Computed values

[r2SCAN+rVV10] Pt3Cs2Po4 [C2/m]: unit cell volume = 623.3 Å³, number of formula units Z = 2
[DFT-PBEsol] LiI [P63mc]: unit cell volume = 127.2 Å³, number of formula units Z = 2, volume per atom = 31.80 Å³
[DFT-PBEsol] Ga2Co2Sr [P4/nmm]: unit cell volume = 168.6 Å³, number of formula units Z = 2
[GFN1-xTB (tight binding)] Mo4S4Se3Te [Pm] (remark: doubtful: it relaxed to a cell whose proportions differ from the given one's by over 8%): unit cell volume = 227.5 Å³, number of formula units Z = 1
[SevenNet-l3i5 (machine-learned potential)] Sn2AuSb2 [C222]: unit cell volume (20 atoms) = 532.0 Å³, volume per atom = 26.60 Å³
[DFT-PBEsol] PdZrSi [Pnma]: unit cell volume (Z = 4) = 193.0 Å³, volume per atom = 16.08 Å³
[DFT-PBEsol] Ru2Ga3 [I4/mmm]: unit cell volume (Z = 2) = 136.7 Å³, volume per atom = 13.67 Å³
[DFT-PBEsol] MgLaNi2Ga2 [C2/m]: unit cell volume = 210.8 Å³, number of atoms in the cell = 12, volume per atom = 17.57 Å³